{"compound": "orthorhombic W2TeO9", "space_group": "Cmmm", "method": "PET-OMAD-S (machine-learned potential)", "unit cell volume [Å³]": 365.3, "number of atoms in the cell": 24}
{"compound": "tetragonal HfIrRh2", "space_group": "P4/mmm", "method": "vdW-DF3-opt2", "volume of the unit cell [Å³]": 60.34, "number of formula units Z": 1, "volume per atom [Å³]": 15.09}
{"compound": "trigonal Ti3Zr2SSe9", "space_group": "P3m1", "method": "r2SCAN+D3(BJ)", "cell volume V [Å³]": 345.0, "number of atoms in the cell": 15}
{"compound": "orthorhombic Ga2In2B2AsSb5", "space_group": "Pmm2", "method": "PET-OMAD-S (machine-learned potential)", "cell volume V [Å³]": 302.8, "number of atoms in the cell": 12}
{"compound": "tetragonal LiBa2In7", "space_group": "P-4m2", "method": "r2SCAN+rVV10", "volume of the conventional unit cell (Z = 1) [Å³]": 289.6}
{"compound": "zinc-blende GaP", "space_group": "F-43m", "method": "DFT (PBE)", "unit cell volume (8 atoms) [Å³]": 170.5}
{"compound": "La8Sc8SbAsSe12S8Br2", "space_group": "P1", "method": "r2SCAN meta-GGA", "unit cell volume [Å³]": 1012, "number of formula units Z": 1}
{"compound": "orthorhombic GeZr2TiO8", "space_group": "Cmm2", "method": "HSE06 hybrid DFT", "cell volume (24 atoms) [Å³]": 269.6, "volume per atom [Å³]": 11.23}
{"compound": "tetragonal Hf2Ti2N3", "space_group": "I4/mmm", "method": "DFT (PBEsol)", "unit cell volume [Å³]": 167.0, "number of formula units Z": 2}
{"compound": "trigonal YScSe2", "space_group": "P-3m1", "method": "DFT (PBEsol)", "unit cell volume [Å³]": 86.60, "number of atoms in the cell": 4}
{"compound": "trigonal SnPtS4", "space_group": "P3m1", "method": "PET-OMAD-S+D3(BJ) (machine-learned potential)", "remark": "doubtful: it relaxed to a cell whose proportions differ from the given one's by over 8%", "cell volume V [Å³]": 113.3, "number of formula units Z": 1}
{"compound": "beta′-AgZn", "space_group": "Pm-3m", "method": "PBE+D3(BJ)", "volume of the conventional unit cell (Z = 1) [Å³]": 30.47}
{"compound": "monoclinic CsMgTlTe2", "space_group": "C2/m", "method": "PET-OMAD-S (machine-learned potential)", "volume of the conventional unit cell (Z = 4) [Å³]": 774.7, "volume per atom [Å³]": 38.73}
{"compound": "tetragonal Y2CuAgC", "space_group": "P4/mmm", "method": "DFT (PBEsol)", "unit-cell volume (Z = 1) [Å³]": 91.56, "volume per atom [Å³]": 18.31}
{"compound": "tetragonal SrCu2Ga2", "space_group": "I4/mmm", "method": "r2SCAN meta-GGA", "unit-cell volume [Å³]": 188.3, "number of atoms in the cell": 10, "volume per atom [Å³]": 18.83}
{"compound": "tetragonal InSn2Bi", "space_group": "P4/mmm", "method": "r2SCAN+rVV10", "unit cell volume [Å³]": 111.8, "number of formula units Z": 1, "volume per atom [Å³]": 27.94}